Computed values

MnWO4 in P-1, no. 2
functional: DFT-HSE06
remark: not the ground state
lowest Γ-point phonon frequency excluding acoustic modes (imaginary reported as negative): 84.72 cm-1

NbRe4 in I4/mmm, no. 139
functional: SevenNet-0 (machine-learned potential)
lowest Γ-point phonon frequency excluding acoustic modes (imaginary reported as negative): 67.63 cm-1